Computed values

Task: estimate the r2SCAN+rVV10 result for YSe$_{2}$S (space group Cmcm).
Answer: energy width ΔE of the hyperbolic window 2.53 eV and absorptive part ε$_{2}$ of the interband dielectric function averaged from 800 to 2500 nm 10